Calculated properties

| compound | space group | case | functional | remark | result |
|---|---|---|---|---|---|
| CaLa2N | R3m | - | r2SCAN+rVV10 | - | volume-normalised absorption cross-section of a small spherical particle in water over 400–700 nm 35 μm²/μm³; volume-normalised absorption cross-section of a small spherical particle in water over 700–1350 nm 8.2 μm²/μm³ |
| tetragonal Pb₇SnSe₈ | P4/mmm, tetragonal | on the lattice of Pb7SnS8 | r2SCAN0 | doubtful: the k-mesh, or the interpolation on it, may be too coarse | computed lowest direct band-gap energy E_dir 0.702 eV |
| C8H15ClFNO4 | P-1 | - | r2SCAN+rVV10 | - | convex hull distance ΔE_hull 192 meV per atom; energy of cohesion 4.35 eV per atom; density 1.48 g/cm^3 |
| rhombohedral Al₇As₂Sb₅ | R3m, rhombohedral | -2% uniaxial strain along [11-20] | DFT-LDA | - | computed band-gap energy 0.3 eV |
| rhombohedral Sm₂Co₁₅Ga₂ | R3̄m, rhombohedral | - | r²SCAN | - | V/N 13 Å3/atom |
| rhombohedral cesium hexafluorobromate(V) | R3̄, rhombohedral | - | G0W0+BSE | - | binding energy of the first direct exciton 2.939 eV; spectral position of the lowest-energy bright exciton 4.821 eV; n_BSE(589 nm) 1.565 |
| Pb4Zr3TiO12 | P1 | O vacancy, site 1a at 0.5 0.91 0.01 | HSE | further charges may be stable | transition level ε(+2/0) measured from the VBM 2.90 eV; transition level ε(+2/0) measured down from the CBM 1.07 eV |
| trigonal Cs₂PtC₂ | P3̄m1, trigonal | - | HSE06 with spin–orbit coupling | - | undoped Seebeck coefficient at 900 K in the density-of-states scattering model -539 μV/K |